Computed values

- RuRhPt2 (P4mm): r²SCAN D(EF) with spin-orbit interaction 0.86 per eV per atom, cohesive energy Ec including the spin-orbit interaction 5.45 eV atom⁻¹
- monoclinic AgZrO5As (100) (C2/c, #15), O-terminated, with O and AgZrOAs beneath, from the bulk band edges: r²SCAN surface IP 6.53 eV
- triclinic FrCuS2O8 (P-1, #2): r²SCAN principal component of the electric field gradient at the francium site 23.1 ×10²¹ V/m², Fr quadrupolar asymmetry parameter ηQ 0.70, principal component of the electric field gradient at the copper site -15.7 ×10²¹ V/m², Cu quadrupolar asymmetry parameter ηQ 0.01, absolute value of eQV_zz/h at the copper nucleus 83.3 MHz, highest pure quadrupole resonance frequency of copper 41.7 MHz
- monoclinic In4I4Br (C2/m, #12): r2SCAN+rVV10 imaginary part of the dielectric constant due to interband transitions at 0.5 eV 14, imaginary part of the dielectric constant due to interband transitions at 0.75 eV 8.5, imaginary part of the dielectric constant due to interband transitions at 1 eV 2.5, imaginary part of the dielectric constant due to interband transitions at 1.25 eV 0.75, imaginary part of the dielectric constant due to interband transitions at 1.5 eV 0.28, imaginary part of the dielectric constant due to interband transitions at 2 eV 0.66
- rhombohedral Ga5NP4 (R3m, #160): GGA-PBEsol elastic modulus C44 47.59 GPa, Poisson's ratio (Voigt–Reuss–Hill average) 0.268, estimated Vickers hardness (empirical correlation) 7.650 GPa, polycrystalline longitudinal sound velocity 6.021 km s⁻¹, transverse acoustic velocity vT in polycrystalline form 3.390 km s⁻¹, Debye characteristic temperature from elastic data 425.9 K
- hexagonal AgLiC2 (P-6m2, #187): r²SCAN mean atomic volume 16.4 Å3/atom
- spinel cobalt chromite: PBEsol+U wavenumber of the highest-lying longitudinal polar phonon 672 cm-1
- hexagonal CoTc3 (P63/mmc, #194): r²SCAN incompressibility 298 GPa
- orthorhombic Sc5SbSe4 (Immm, #71): r2SCAN+rVV10 formation enthalpy -1.68 eV atom⁻¹
- Ti2Mn2Ir2AlSi (P-4m2): r2SCAN+SOC spin magnetization 0.11 T
- Ti8VSb2 (Immm): r²SCAN mean atomic volume 17.6 Å3/atom
- monoclinic C10H8Br2CdI2N2 (P21/c, #14): r2SCAN+rVV10 bulk/shear modulus ratio 2.70, longitudinal acoustic velocity 2.40 km s⁻¹, sound velocity vT (shear mode) 1.19 km s⁻¹, average sound velocity 1.34 km s⁻¹, TD 161 K, theoretical minimum κL 0.44 W/(m·K)